Calculated properties

PBEsol predicts that Pt4Ni3Fe (I4/mmm) has a unit cell volume (Z = 2) of 208.0 Å³. PBEsol gives Ru2PN3 (Pm) a unit cell volume of 60.89 Å³, a number of formula units Z of 1 and a volume per atom of 10.15 Å³. PBEsol+D3(BJ) predicts that CdNa6Cl8 (Fm-3m) has a volume of the conventional unit cell (Z = 4) of 1331 Å³. PET-MAD-S 1.6 (machine-learned potential) predicts that ordered Hf0.5Zr1.5Au3In3 (I-42m) has a unit cell volume (32 atoms) of 637.6 Å³. HSE06 gives ordered Ga0.5Al0.5P0.5As0.5 (R3m) a unit-cell volume (hexagonal axes) of 259.2 Å³, a number of atoms in the cell of 12 and a volume per atom of 21.60 Å³. BLYP predicts that Al3GaO6 (R3) has a volume of the conventional unit cell (hexagonal axes) of 278.4 Å³ and a number of formula units Z of 3. PET-OMat-S (machine-learned potential) predicts that Co2GeSi (P2_1) has a conventional cell volume of 93.36 Å³ and a number of formula units Z of 2. PBE+U predicts that Al8Fe4Gd (I4/mmm) has a unit-cell volume (Z = 2) of 383.0 Å³ and a volume per atom of 14.73 Å³. SCAN+rVV10 gives AuOs2Sc3 (P4/mmm) a volume of the unit cell (Z = 1) of 101.6 Å³. r2SCAN+rVV10 gives SnMg2AgSe4 (I-42m) a unit cell volume of 445.0 Å³, a number of atoms in the cell of 16 and a volume per atom of 27.81 Å³. r2SCAN predicts that yttrium(III) fluoride (YF3) (Pm-3m) has a cell volume V of 82.48 Å³, a number of atoms in the cell of 4 and a volume per atom of 20.62 Å³. PBEsol gives ZnNiAs2Te2 (Pmn2_1) a unit cell volume (Z = 2) of 293.3 Å³ and a volume per atom of 24.44 Å³. r2SCAN gives In3S4 (Cmmm) a unit-cell volume (Z = 2) of 318.5 Å³. r2SCAN+D4 gives HfS2 (P63mc) a conventional cell volume of 138.3 Å³, a number of formula units Z of 2 and a volume per atom of 23.05 Å³. r2SCAN gives NaReO4 (I41/a) a cell volume V (24 atoms) of 330.7 Å³. MACE-MPA-0 (machine-learned potential) predicts that PbAgNi2 (I4/mmm) has a volume of the conventional unit cell of 125.4 Å³ and a number of formula units Z of 2. r2SCAN gives PtHfGe (Pnma) a conventional cell volume of 201.5 Å³ and a number of atoms in the cell of 12. rev-vdW-DF2 predicts that ordered In0.75Ga0.25P0.5Sb0.5 (R3m) has a unit-cell volume (hexagonal axes, 24 atoms) of 712.9 Å³ and a volume per atom of 29.70 Å³. SevenNet-l3i5 (machine-learned potential) predicts that RhNiAs (P4/nmm) has a unit cell volume of 80.47 Å³, a number of atoms in the cell of 6 and a volume per atom of 13.41 Å³. r2SCAN+rVV10 gives In5CoY (P4/mmm) a volume of the conventional unit cell of 151.6 Å³, a number of atoms in the cell of 7 and a volume per atom of 21.66 Å³. revPBE gives NiTiGeSi (Pmn2_1) a unit cell volume of 114.2 Å³ and a number of atoms in the cell of 8. PET-OMat-S (machine-learned potential) predicts that GaZn3 (P-1) has a unit cell volume (4 atoms) of 65.36 Å³. rVV10 gives C6H12Se2 (P-1) a unit cell volume of 411.6 Å³ and a number of formula units Z of 2. MACE-MPA-0+D3(BJ) (machine-learned potential) gives lutetium orthoaluminate (LuAlO3) (C2/m) a unit cell volume (20 atoms) of 223.2 Å³. r2SCAN gives In2FeLa6 (I4/mmm) a volume of the unit cell of 569.3 Å³ and a number of atoms in the cell of 18. vdW-DF-cx gives skutterudite iridium triarsenide a unit cell volume of 614.4 Å³ and a number of atoms in the cell of 32. optB88-vdW gives PdMn5 (P-62m) a unit cell volume (6 atoms) of 68.17 Å³. r2SCAN gives CoInSn4 (C2/c) a cell volume V (24 atoms) of 570.2 Å³ and a volume per atom of 23.76 Å³. optB88-vdW gives hydroxyl topaz (Al2SiO6H2) (Pnma) a cell volume V of 363.9 Å³ and a number of formula units Z of 4. r2SCAN gives AlGaNP (P222_1) a cell volume (Z = 2) of 121.1 Å³. PBEsol predicts that Cu4RuTi3 (P4/mmm) has a cell volume (Z = 1) of 105.6 Å³. PBEsol predicts that Ti3ZrS7O (Cm) has a conventional cell volume of 473.4 Å³, a number of formula units Z of 2 and a volume per atom of 19.72 Å³.